{"formula": "TaCr2S6", "sg": "C2/m, no. 12", "xc": "r²SCAN+rVV10", "maximum ρλ over the transport axes [×10⁻¹⁶ Ω m²]": 411}
{"formula": "Pd5TaAs", "sg": "P4/mmm, no. 123", "xc": "r2SCAN", "maximum ρλ over the transport axes [×10⁻¹⁶ Ω m²]": 21.4}
{"formula": "ordered Sc2Mg0.5Zn0.5", "sg": "P4/mmm, no. 123", "xc": "r2SCAN", "maximum ρλ over the transport axes [×10⁻¹⁶ Ω m²]": 107}
{"formula": "In5Co2Ti4", "sg": "P2/m, no. 10", "xc": "r2SCAN", "maximum ρλ over the transport axes [×10⁻¹⁶ Ω m²]": 70.3}
{"formula": "Zr8CO3", "sg": "C2/m, no. 12", "xc": "r2SCAN", "maximum ρλ over the transport axes [×10⁻¹⁶ Ω m²]": 30.3}
{"formula": "Co3Ni2Rh2", "sg": "C2/m", "xc": "r2SCAN", "maximum ρλ over the transport axes [×10⁻¹⁶ Ω m²]": 11.1, "spin polarisation of the current [%]": 30}
{"formula": "BaPt2SnSb", "sg": "P21/m", "xc": "r2SCAN", "maximum ρλ over the transport axes [×10⁻¹⁶ Ω m²]": 64.3}
{"formula": "WNbTa", "sg": "Cmcm, no. 63", "xc": "r2SCAN", "maximum ρλ over the transport axes [×10⁻¹⁶ Ω m²]": 11.1}
{"formula": "TaMgCa2O6", "sg": "P21/c, no. 14", "xc": "r2SCAN", "maximum ρλ over the transport axes [×10⁻¹⁶ Ω m²]": 105, "spin polarisation of the current [%]": -100}
{"formula": "Pt2PdFe", "sg": "R3m, no. 160", "xc": "r2SCAN", "maximum ρλ over the transport axes [×10⁻¹⁶ Ω m²]": 17.7, "spin polarisation of the current [%]": 6}
{"formula": "RuYGe", "sg": "Pnma, no. 62", "xc": "r2SCAN", "maximum ρλ over the transport axes [×10⁻¹⁶ Ω m²]": 29.2}
{"formula": "Zn2RuBaGe", "sg": "P4/mmm, no. 123", "xc": "r2SCAN", "maximum ρλ over the transport axes [×10⁻¹⁶ Ω m²]": 31.5}
{"formula": "VBiS2", "sg": "P-1, no. 2", "xc": "r2SCAN", "maximum ρλ over the transport axes [×10⁻¹⁶ Ω m²]": 182}
{"formula": "calcium monocarbide", "sg": "C2/m, no. 12", "xc": "r²SCAN+rVV10", "maximum ρλ over the transport axes [×10⁻¹⁶ Ω m²]": 67.6}
{"formula": "NbCeGe3", "sg": "P63/mmc, no. 194", "xc": "r2SCAN", "maximum ρλ over the transport axes [×10⁻¹⁶ Ω m²]": 38.7}
{"formula": "Zr2MnRu", "sg": "P4/mmm", "xc": "r2SCAN", "maximum ρλ over the transport axes [×10⁻¹⁶ Ω m²]": 15.4}
{"formula": "Ni2PrSi2", "sg": "I4/mmm, no. 139", "xc": "r2SCAN", "maximum ρλ over the transport axes [×10⁻¹⁶ Ω m²]": 12.1}
{"formula": "RuCo2Sr3O9", "sg": "P1, no. 1", "xc": "r²SCAN+U", "maximum ρλ over the transport axes [×10⁻¹⁶ Ω m²]": 123, "spin polarisation of the current [%]": 100}
{"formula": "Au2Cu8Pt", "sg": "Immm, no. 71", "xc": "r2SCAN", "maximum ρλ over the transport axes [×10⁻¹⁶ Ω m²]": 12.3}
{"formula": "GaInZnSc", "sg": "Pmmm, no. 47", "xc": "r2SCAN", "maximum ρλ over the transport axes [×10⁻¹⁶ Ω m²]": 15.1}
{"formula": "CaAuSb", "sg": "R3m", "xc": "r²SCAN+rVV10", "maximum ρλ over the transport axes [×10⁻¹⁶ Ω m²]": 96.8}
{"formula": "PtPr", "sg": "Cmcm, no. 63", "xc": "r2SCAN", "maximum ρλ over the transport axes [×10⁻¹⁶ Ω m²]": 18.9}
{"formula": "Co6UGe6", "sg": "P6/mmm, no. 191", "xc": "r2SCAN", "maximum ρλ over the transport axes [×10⁻¹⁶ Ω m²]": 42.2, "spin polarisation of the current [%]": -12}
{"formula": "TiV2Cu", "sg": "P4mm", "xc": "r2SCAN", "maximum ρλ over the transport axes [×10⁻¹⁶ Ω m²]": 20.1}
{"formula": "BaSrNiRh", "sg": "R3m", "xc": "r²SCAN+rVV10", "maximum ρλ over the transport axes [×10⁻¹⁶ Ω m²]": 90.4, "spin polarisation of the current [%]": 45}
{"formula": "NiCu5Ga2", "sg": "P4/mmm", "xc": "r2SCAN", "maximum ρλ over the transport axes [×10⁻¹⁶ Ω m²]": 8.62}
{"formula": "Ti2ZrSi", "sg": "Cmcm, no. 63", "xc": "r2SCAN", "maximum ρλ over the transport axes [×10⁻¹⁶ Ω m²]": 31.4}
{"formula": "Cu7Ni5", "sg": "C2/m, no. 12", "xc": "r2SCAN", "maximum ρλ over the transport axes [×10⁻¹⁶ Ω m²]": 17.6}
{"formula": "YSc2NiCu2Al3", "sg": "Amm2", "xc": "r2SCAN", "maximum ρλ over the transport axes [×10⁻¹⁶ Ω m²]": 16.0}
{"formula": "AuPtCa6", "sg": "Amm2, no. 38", "xc": "r2SCAN", "maximum ρλ over the transport axes [×10⁻¹⁶ Ω m²]": 25.9}
{"formula": "AuTm2", "sg": "Pnma, no. 62", "xc": "r2SCAN", "maximum ρλ over the transport axes [×10⁻¹⁶ Ω m²]": 30.1}
{"formula": "Pd6BaSb4", "sg": "P-6m2, no. 187", "xc": "r2SCAN", "maximum ρλ over the transport axes [×10⁻¹⁶ Ω m²]": 21.5}